Computed values

Crystal	Space group	System	Functional	Isomer shift against CaSnO3 or SnO2 (Sn) [mm/s]	Quadrupole splitting (Sn) [mm/s]	Field gradient Vzz (Sn) [×10²¹ V/m²]	Field gradient's asymmetry (Sn)
C10H22Cl4Se2Sn	C2/c	119Sn Mössbauer spectrum	r²SCAN+rVV10	0.94	0.14	1.49	0.97
GaSn2	C2/m	119Sn Mössbauer spectrum	r2SCAN	2.80	-0.48	5.55	0.54